{"compound": "wurtzite HgS", "method": "DFT-PBEsol", "third-law entropy at 298.15 K [J/(mol K)]": 87.72, "lab value": "HgS (phase not stated): standard entropy 82.4 J/(mol K) (298 K)"}